First-principles data

At the r2SCAN+rVV10 shifted to the HSE06 gap level, monoclinic C9H11BrN2O4 (space group No. 4) shows a 589 nm refractive index for polarization 34° off the c-axis of 1.60, a refractive index at 589 nm for light polarized along b of 1.86 and a n (λ = 589 nm, E at 31° to a) of 1.87.

At the r2SCAN + SOC level, conduction-band electrons in orthorhombic K3AuGe4 (space group No. 59) (remark: The undoped crystal's own electrons and holes change the coefficient by 10 μV/K or more up to 10¹⁹ per cm³ at 900 K, and the second set's often at heavier doping and lower temperature too. Those values hang on the gap, and on giving electrons and holes the same relaxation time. r2SCAN usually makes a gap too narrow. HSE06 gives these bands a gap of 1.13 eV) shows a maximum power factor divided by relaxation time at room temperature of 10 ×10¹⁰ W/(m K² s), a maximum power factor divided by relaxation time at 600 K of 26 ×10¹⁰ W/(m K² s) and a maximum power factor divided by relaxation time at 900 K of 39 ×10¹⁰ W/(m K² s).

At the r²SCAN level, monoclinic GaAs3O9 (space group No. 9) (remark: signs depend on the cell's orientation) shows a lattice-mediated part of the Pockels coefficient r23 of 0.41 pm/V, a lattice-mediated part of the Pockels coefficient r42 of 0.32 pm/V, a lattice-mediated part of the Pockels coefficient r11 of 0.40 pm/V, a lattice-mediated part of the Pockels coefficient r33 of -0.12 pm/V, a lattice-mediated part of the Pockels coefficient r13 of -0.28 pm/V and a lattice-mediated part of the Pockels coefficient r51 of -0.07 pm/V.

According to r2SCAN+U shifted to the HSE06 gap, rhombohedral NaLiNi2F6 (space group No. 146) has an energy at which direct absorption first reaches 1 per micrometre of 6.43 eV, a computed onset–gap separation (E_onset − E_gap) of 0.17 eV, an energy at which direct absorption first reaches 10 per micrometre of 6.57 eV, an optical absorption coefficient for vertical transitions at a wavelength of 589 nm of 0.00 per μm and an ideal solar conversion efficiency of a 0.5 micron thick PV cell without phonon-assisted absorption of 0.0 %.

According to r²SCAN, hexagonal CaGaSi (space group No. 194) has a distance between the nearest gallium and silicon atoms of 2.41 Å, a distance between the nearest calcium and gallium atoms of 3.07 Å and a distance between the nearest calcium and silicon atoms of 3.13 Å.

At the HSE level, a nearest-neighbor Sn_Ga–Vac_Ga pair in gallium mononitride shows an E_bind (positive if bound) for p-type limit, E_F = E_v of -0.39 eV, an E_bind (positive if bound) for E_F = E_v + E_g/2 of 0.94 eV, an E_bind (positive if bound) for n-type limit, E_F = E_c of 1.47 eV and an E_bind (positive if bound) for neutral defects of 2.65 eV.

At the r²SCAN level, rhombohedral CaAl2GeO6 (space group No. 148) shows a pressure coefficient of the band gap dE_g/dP of 64.8 meV/GPa, a computed bandgap volume deformation potential α_V of -8.21 eV, a computed direct band gap deformation potential ∂E_g,dir/∂ln V of -7.89 eV and a bulk modulus of elasticity of 127 GPa.

According to r²SCAN, La7Mg3Rh2 (space group Cm) has a distance between the nearest lanthanum and rhodium atoms of 2.88 Å, a shortest Mg–Mg distance of 3.14 Å and a distance between the nearest lanthanum and magnesium atoms of 3.28 Å.